Computed values

Q: What does r2SCAN give for LaY3Ga4 (space group P4/mmm, #123)?
A: The ħω_p (intraband, unscreened) is 4.08 eV, the smallest eigenvalue of the unscreened plasma frequency tensor is 3.91 eV, the lowest plasmon energy is 13.31 eV, the negative of the ratio of the real to the imaginary part of the permittivity at 633 nm is 0.12, the solar-weighted absorptance of an optically thick sample is 39 % and the T_lum (film thickness 10 nm) is 16 %.

Q: What does r2SCAN give for Fe2CoPdN (space group P4/mmm, #123)?
A: The ħω_p (intraband, unscreened) is 3.35 eV, the smallest eigenvalue of the unscreened plasma frequency tensor is 3.21 eV, the solar-weighted absorptance of an optically thick sample is 47 %, the T_lum (film thickness 10 nm) is 25 %, the hyperbolic window width is 0.00 eV and the avg. Im ε_inter for λ from 800 to 2500 nm is 26.

Task: estimate the r2SCAN result for Y2Ni3IrGa4 (space group P-4m2, #115).
Answer: ħω_p (intraband, unscreened) 4.53 eV, smallest eigenvalue of the unscreened plasma frequency tensor 3.68 eV, lowest plasmon energy 14.36 eV, negative of the ratio of the real to the imaginary part of the permittivity at 633 nm 0.33, solar-weighted absorptance of an optically thick sample 37 % and T_lum (film thickness 10 nm) 29 %

Q: What does r2SCAN+rVV10 give for C8H24Br3N4O4Pd (space group C2, #5)?
A: The ħω_p (intraband, unscreened) is 1.97 eV, the smallest eigenvalue of the unscreened plasma frequency tensor is 0.01 eV, the lowest plasmon energy is 1.97 eV, the interband absorption onset energy is 6.10 eV, the extent of the optically clear region above the plasmon energy is 4.14 eV and the solar-weighted absorptance of an optically thick sample is 77 %.

Task: estimate the r2SCAN result for Ca2LaRh (space group Pnma).
Answer: ħω_p (intraband, unscreened) 1.72 eV, smallest eigenvalue of the unscreened plasma frequency tensor 1.63 eV, lowest plasmon energy 11.01 eV, negative of the ratio of the real to the imaginary part of the permittivity at 633 nm 0.29, solar-weighted absorptance of an optically thick sample 44 % and T_lum (film thickness 10 nm) 35 %

Q: What does r2SCAN give for Sc4BiP3 (space group P6_3/mmc, #194)?
A: The ħω_p (intraband, unscreened) is 2.92 eV, the smallest eigenvalue of the unscreened plasma frequency tensor is 1.00 eV, the lowest plasmon energy is 17.00 eV, the solar-weighted absorptance of an optically thick sample is 54 %, the T_lum (film thickness 10 nm) is 31 % and the hyperbolic window width is 0.20 eV.

Q: What does r2SCAN give for Y2IrCu (space group P2_1/m, #11)?
A: The ħω_p (intraband, unscreened) is 3.55 eV, the smallest eigenvalue of the unscreened plasma frequency tensor is 2.85 eV, the solar-weighted absorptance of an optically thick sample is 43 %, the T_lum (film thickness 10 nm) is 26 % and the avg. Im ε_inter for λ from 800 to 2500 nm is 32.

Task: estimate the r2SCAN result for La4RuAg (space group F-43m, #216).
Answer: ħω_p (intraband, unscreened) 1.21 eV, lowest plasmon energy 10.13 eV, negative of the ratio of the real to the imaginary part of the permittivity at 633 nm 0.29, solar-weighted absorptance of an optically thick sample 36 %, T_lum (film thickness 10 nm) 23 % and avg. Im ε_inter for λ from 800 to 2500 nm 57

Task: estimate the r2SCAN result for Ta5NbW6 (space group Immm).
Answer: ħω_p (intraband, unscreened) 7.62 eV, smallest eigenvalue of the unscreened plasma frequency tensor 7.44 eV, negative of the ratio of the real to the imaginary part of the permittivity at 633 nm 0.23, solar-weighted absorptance of an optically thick sample 35 %, T_lum (film thickness 10 nm) 28 % and hyperbolic window width 0.00 eV

Q: What does r2SCAN give for Y3Rh7P4 (space group C2/m, #12)?
A: The ħω_p (intraband, unscreened) is 2.81 eV, the smallest eigenvalue of the unscreened plasma frequency tensor is 2.54 eV, the lowest plasmon energy is 18.41 eV, the solar-weighted absorptance of an optically thick sample is 47 %, the T_lum (film thickness 10 nm) is 24 % and the hyperbolic window width is 0.00 eV.

Q: What does r2SCAN give for CaNi3Ge2 (space group P6_3/mmc, #194)?
A: The ħω_p (intraband, unscreened) is 5.11 eV, the smallest eigenvalue of the unscreened plasma frequency tensor is 1.84 eV, the lowest plasmon energy is 15.20 eV, the negative of the ratio of the real to the imaginary part of the permittivity at 633 nm is 0.28, the solar-weighted absorptance of an optically thick sample is 41 % and the T_lum (film thickness 10 nm) is 40 %.

Q: What does r2SCAN give for Sc3Au2Zn2 (space group Cmmm)?
A: The ħω_p (intraband, unscreened) is 4.67 eV, the smallest eigenvalue of the unscreened plasma frequency tensor is 3.25 eV, the lowest plasmon energy is 12.47 eV, the negative of the ratio of the real to the imaginary part of the permittivity at 633 nm is 0.66, the solar-weighted absorptance of an optically thick sample is 38 % and the T_lum (film thickness 10 nm) is 46 %.

Task: estimate the r2SCAN result for BaAu4Al (space group C2/m).
Answer: ħω_p (intraband, unscreened) 3.91 eV, smallest eigenvalue of the unscreened plasma frequency tensor 3.59 eV, negative of the ratio of the real to the imaginary part of the permittivity at 633 nm 0.35, solar-weighted absorptance of an optically thick sample 38 %, T_lum (film thickness 10 nm) 28 % and hyperbolic window width 0.00 eV

Task: estimate the r2SCAN result for Sc2ZnAl3 (space group Fmmm, #69).
Answer: ħω_p (intraband, unscreened) 4.26 eV, smallest eigenvalue of the unscreened plasma frequency tensor 4.00 eV, lowest plasmon energy 14.73 eV, solar-weighted absorptance of an optically thick sample 45 %, T_lum (film thickness 10 nm) 28 % and hyperbolic window width 0.00 eV

Q: What does r2SCAN give for CaIrPdSi2 (space group I-4m2, #119)?
A: The ħω_p (intraband, unscreened) is 4.39 eV, the smallest eigenvalue of the unscreened plasma frequency tensor is 4.15 eV, the lowest plasmon energy is 16.98 eV, the negative of the ratio of the real to the imaginary part of the permittivity at 633 nm is 0.53, the solar-weighted absorptance of an optically thick sample is 41 % and the T_lum (film thickness 10 nm) is 38 %.

Q: What does r2SCAN give for La12AgAl3 (space group P4/mmm, #123)?
A: The ħω_p (intraband, unscreened) is 3.29 eV, the smallest eigenvalue of the unscreened plasma frequency tensor is 2.88 eV, the lowest plasmon energy is 10.08 eV, the negative of the ratio of the real to the imaginary part of the permittivity at 633 nm is 0.54, the solar-weighted absorptance of an optically thick sample is 31 % and the T_lum (film thickness 10 nm) is 19 %.

Q: What does r2SCAN give for YPtGa3 (space group I4mm, #107)?
A: The ħω_p (intraband, unscreened) is 5.22 eV, the smallest eigenvalue of the unscreened plasma frequency tensor is 5.03 eV, the lowest plasmon energy is 14.54 eV, the negative of the ratio of the real to the imaginary part of the permittivity at 633 nm is 0.20, the solar-weighted absorptance of an optically thick sample is 38 % and the T_lum (film thickness 10 nm) is 22 %.

Q: What does r2SCAN give for Sr4Zn2In (space group R-3m, #166)?
A: The ħω_p (intraband, unscreened) is 2.87 eV, the smallest eigenvalue of the unscreened plasma frequency tensor is 2.72 eV, the lowest plasmon energy is 9.45 eV, the negative of the ratio of the real to the imaginary part of the permittivity at 633 nm is 0.76, the solar-weighted absorptance of an optically thick sample is 35 % and the T_lum (film thickness 10 nm) is 43 %.

Q: What does r2SCAN give for Ca2Ag3Zn5 (space group P-4m2)?
A: The ħω_p (intraband, unscreened) is 5.70 eV, the smallest eigenvalue of the unscreened plasma frequency tensor is 4.11 eV, the lowest plasmon energy is 9.83 eV, the negative of the ratio of the real to the imaginary part of the permittivity at 633 nm is 2.0, the solar-weighted absorptance of an optically thick sample is 19 % and the T_lum (film thickness 10 nm) is 38 %.

Task: estimate the r2SCAN result for Rh2TaGe (space group Cmcm, #63).
Answer: ħω_p (intraband, unscreened) 3.72 eV, smallest eigenvalue of the unscreened plasma frequency tensor 2.34 eV, lowest plasmon energy 20.85 eV, solar-weighted absorptance of an optically thick sample 47 %, T_lum (film thickness 10 nm) 18 % and hyperbolic window width 0.00 eV

Task: estimate the r2SCAN result for BaAgZnIn2 (space group Imm2, #44).
Answer: ħω_p (intraband, unscreened) 4.44 eV, smallest eigenvalue of the unscreened plasma frequency tensor 4.19 eV, lowest plasmon energy 10.29 eV, negative of the ratio of the real to the imaginary part of the permittivity at 633 nm 0.12, solar-weighted absorptance of an optically thick sample 39 % and T_lum (film thickness 10 nm) 24 %

Task: estimate the r2SCAN result for La2Pd4Zn5 (space group Fmmm).
Answer: ħω_p (intraband, unscreened) 3.26 eV, smallest eigenvalue of the unscreened plasma frequency tensor 2.93 eV, lowest plasmon energy 10.50 eV, negative of the ratio of the real to the imaginary part of the permittivity at 633 nm 0.44, solar-weighted absorptance of an optically thick sample 39 % and T_lum (film thickness 10 nm) 34 %

Task: estimate the r2SCAN result for Y2NiPt3Ge4 (space group P-4m2).
Answer: ħω_p (intraband, unscreened) 4.77 eV, smallest eigenvalue of the unscreened plasma frequency tensor 4.19 eV, lowest plasmon energy 16.69 eV, negative of the ratio of the real to the imaginary part of the permittivity at 633 nm 0.37, solar-weighted absorptance of an optically thick sample 42 % and T_lum (film thickness 10 nm) 37 %

Q: What does r2SCAN+rVV10 give for Nb2NiSe4S2 (space group C2/m)?
A: The ħω_p (intraband, unscreened) is 1.95 eV, the smallest eigenvalue of the unscreened plasma frequency tensor is 0.30 eV, the lowest plasmon energy is 20.62 eV, the solar-weighted absorptance of an optically thick sample is 64 %, the T_lum (film thickness 10 nm) is 37 % and the hyperbolic window width is 0.25 eV.

Q: What does r2SCAN give for Ag12In3Sn (space group P4/mmm, #123)?
A: The ħω_p (intraband, unscreened) is 7.63 eV, the smallest eigenvalue of the unscreened plasma frequency tensor is 7.27 eV, the negative of the ratio of the real to the imaginary part of the permittivity at 633 nm is 3.1, the solar-weighted absorptance of an optically thick sample is 16 %, the T_lum (film thickness 10 nm) is 40 % and the hyperbolic window width is 0.00 eV.

Task: estimate the r2SCAN result for SrMg6Cu2 (space group P4/mmm).
Answer: ħω_p (intraband, unscreened) 6.38 eV, smallest eigenvalue of the unscreened plasma frequency tensor 5.60 eV, lowest plasmon energy 10.59 eV, negative of the ratio of the real to the imaginary part of the permittivity at 633 nm 1.6, solar-weighted absorptance of an optically thick sample 17 % and T_lum (film thickness 10 nm) 28 %

Q: What does r2SCAN give for Sr2PdZnAl6 (space group R-3, #148)?
A: The ħω_p (intraband, unscreened) is 3.36 eV, the smallest eigenvalue of the unscreened plasma frequency tensor is 3.10 eV, the lowest plasmon energy is 12.05 eV, the negative of the ratio of the real to the imaginary part of the permittivity at 633 nm is 0.12, the solar-weighted absorptance of an optically thick sample is 39 % and the T_lum (film thickness 10 nm) is 19 %.

Q: What does r2SCAN give for Mn2RhPt (space group I4/mmm, #139)?
A: The ħω_p (intraband, unscreened) is 3.86 eV, the smallest eigenvalue of the unscreened plasma frequency tensor is 3.24 eV, the lowest plasmon energy is 21.73 eV, the solar-weighted absorptance of an optically thick sample is 40 %, the T_lum (film thickness 10 nm) is 9 % and the hyperbolic window width is 0.00 eV.

Task: estimate the r2SCAN result for Sc4Rh2In5 (space group P2/m, #10).
Answer: ħω_p (intraband, unscreened) 3.86 eV, smallest eigenvalue of the unscreened plasma frequency tensor 2.90 eV, lowest plasmon energy 12.38 eV, negative of the ratio of the real to the imaginary part of the permittivity at 633 nm 0.32, solar-weighted absorptance of an optically thick sample 37 % and T_lum (film thickness 10 nm) 29 %

Q: What does r2SCAN give for CaMgAgAu (space group F-43m)?
A: The ħω_p (intraband, unscreened) is 6.63 eV, the lowest plasmon energy is 7.41 eV, the negative of the ratio of the real to the imaginary part of the permittivity at 633 nm is 3.1, the solar-weighted absorptance of an optically thick sample is 16 %, the T_lum (film thickness 10 nm) is 47 % and the avg. Im ε_inter for λ from 800 to 2500 nm is 37.

Task: estimate the r2SCAN result for YHfGa6 (space group P4/mmm, #123).
Answer: ħω_p (intraband, unscreened) 5.96 eV, lowest plasmon energy 14.48 eV, negative of the ratio of the real to the imaginary part of the permittivity at 633 nm 0.22, solar-weighted absorptance of an optically thick sample 29 %, T_lum (film thickness 10 nm) 15 % and hyperbolic window width 0.00 eV

Task: estimate the r2SCAN result for ZnInGa6 (space group Pmm2).
Answer: ħω_p (intraband, unscreened) 8.33 eV, smallest eigenvalue of the unscreened plasma frequency tensor 5.18 eV, lowest plasmon energy 12.75 eV, negative of the ratio of the real to the imaginary part of the permittivity at 633 nm 1.4 and solar-weighted absorptance of an optically thick sample 28 %